Calculated properties

Formula; Space group; System; Functional; Remark; Result
ordered BaHf₀.₅Ti₀.₅O₃; #99; -; DFT (r2SCAN); -; "largest Pockels coefficient 11.2 pm/V; largest n3r 115 pm/V; largest n3r over the permittivity along the field 2.74 pm/V"
Li2MgH4; Pbam; -; DFT (r2SCAN); -; magnetic moment 0.0 μB per atom
NaCaCeCl₆; #163; -; r2SCAN+U; -; "energy above hull 38 meV/atom; density 2.62 g/cm³"
RbLi₂(IO₃)₃; #14; -; DFT (r2SCAN); -; "field gradient Vzz (Rb) 1.67 ×10²¹ V/m²; field gradient's asymmetry (Rb) 0.60; quadrupole coupling size (Rb) 5.39 MHz; highest NQR line (Rb) 2.85 MHz"
Zr5Ge3N; P63/mcm; -; DFT (r2SCAN); -; mean interband ε2 from 800 to 2500 nm 25
ZnGe0.75Si0.25P2; I-42d; random alloy; hybrid DFT (HSE06); -; theoretical band gap 1.9 eV
SrFeCl₄; #98; -; r2SCAN+U+rVV10; -; "energy above hull 78 meV/atom; density 2.72 g/cm³"
PrRuSn; #62; -; DFT (r2SCAN); -; "elastic constant (C44) 37.8 GPa; elastic constant (C55) 35.1 GPa; elastic constant (C66) 57.0 GPa"
Cm₄BCl₅; #12; -; r2SCAN+rVV10; -; volume 26 Å³ per atom
Mg₃CuZn₈; #160; -; DFT (r2SCAN); -; "interband ε2 (0.5 eV) 50; interband ε2 (0.75 eV) 52; interband ε2 (1 eV) 71; interband ε2 (1.25 eV) 50; interband ε2 (1.5 eV) 41; interband ε2 (2 eV) 43"
NdTaSbO; #129; -; hybrid DFT (HSE06); -; theoretical band gap 0.0 eV
TlPb₂Cl₅; #14; -; r2SCAN+rVV10; -; "mean phonon frequency (Tl) 40 cm-1; mean phonon frequency (Pb) 61 cm-1; mean phonon frequency (Cl) 137 cm-1"
Sc₂RhSi₂; #127; -; DFT (r2SCAN); -; "electrons per atom (filled shells, Sc 3d) 1.9; band centre from the Fermi level (filled shells, Sc 3d) -2.02 eV; electrons per atom (filled shells, Rh 4d) 8.4; band centre from the Fermi level (filled shells, Rh 4d) -2.84 eV; electrons per atom (filled shells, Si 3p) 3.1; band centre from the Fermi level (filled shells, Si 3p) -3.27 eV"
MgCoP₂O₇; #5; -; r2SCAN+U; -; "energy above hull 5 meV/atom; density 3.61 g/cm³"
MnAgCuAl; #216; +2% (001) biaxial strain; DFT (PBEsol); -; "orbital moment of the most magnetic element 0.003 μB; energy relative to the unstrained cell 1.136 meV/atom; mean in-plane stress, positive in tension 0.845 GPa"
TaCoRuIr; Pmmm; -; DFT (r2SCAN); -; magnetic moment 0.0 μB per atom
MgHfNi₂; #65; -; PBEsol+DMFT; -; "largest lasting moment of a d shell in the paramagnet 0.069 μB; largest instantaneous moment of a d shell 0.986 μB; mass enhancement of the quasiparticles 1.190"
RbLiCN2; P2/c; -; r2SCAN with spin–orbit coupling; -; "valence spin splitting 0.00 meV; valence spin splitting coefficient α 0.00 eV Å; conduction spin splitting 0.00 meV; conduction spin splitting coefficient α 0.00 eV Å"
CaAu₂Ge₂; #139; -; DFT (r2SCAN); -; "highest mode slope 7.6 cm-1/GPa; highest mode Gruneisen parameter 2.61; least Gruneisen parameter of modes from 50 cm-1 1.62; bulk modulus 85 GPa"
SrAl₄O₇; #15; Li atom occupying a Sr lattice site; DD-RSH-CAM; further charges may be stable; "transition level above valence band (0/-1) 2.81 eV; transition level below conduction band (0/-1) 5.24 eV"
CsMnCr2O8; P-1; -; r2SCAN+U; -; distance to the next valence band of its spin 0.60 eV
CaAgGaSe2S; P1; -; hybrid DFT (HSE06); -; theoretical smallest direct gap 2.407 eV
LaMgNi4; F-43m; -; DFT (r2SCAN); -; "electrons per atom (filled shells, La 5d) 3.1; band centre from the Fermi level (filled shells, La 5d) -2.61 eV; electrons per atom (filled shells, La 4f) 0.3; band centre from the Fermi level (filled shells, La 4f) -1.67 eV; electrons per atom (filled shells, Ni 3d) 8.9; band centre from the Fermi level (filled shells, Ni 3d) -1.66 eV"
BaSr₃Cu; #221; -; DFT (r2SCAN); -; bulk modulus 16 GPa
YCu4In; F-43m; (100) surface, ending in Y over 2 Cu; DFT (r2SCAN); -; work function 2.9 eV
amorphous Ge34Si19Se37.6Te9.4; -; -; hybrid DFT (HSE06); a learned potential made the glass; theoretical gap without tail states 1.881 eV
PaSiB; #187; -; DFT (r2SCAN); -; "electrons per atom (filled shells, B 2p) 2.6; band centre from the Fermi level (filled shells, B 2p) -4.18 eV"
Pd₂Al; #12; -; DFT (r2SCAN); -; formation energy -0.8 eV per atom
Sr₂Zn₃In₅; #115; -; DFT (r2SCAN); -; "field gradient Vzz (Sr) 2.53 ×10²¹ V/m²; field gradient's asymmetry (Sr) 0.32; quadrupole coupling size (Sr) 18.6 MHz; highest NQR line (Sr) 3.08 MHz"
Ca₃SiO₄(O₂); #62; NM calculation; r2SCAN+rVV10; -; volume 13 Å³ per atom
Ba₄As₂Te (001) surface; #141; top layer a half-occupied layer of Te, then 2 Ba; r2SCAN+rVV10; -; "mean surface energy 0.50 J/m²; filled surface states above valence top 0.12 eV; empty surface states below conduction bottom 0.39 eV; mean tensile surface stress averaged over directions 0.4 N/m"
HoScO₂Se; #11; -; DFT (r2SCAN); 4f levels left out; "energy above hull 0.0 meV/atom; density 6.29 g/cm³"